{"compound": "In3Ga5P2As6", "space_group": "R3m", "system": "+1.6% biaxial strain in the (0001) plane, other dimensions held", "method": "DFT-PBEsol", "lowest ω_opt(Γ) (< 0 if imaginary) [cm^-1]": 26.39}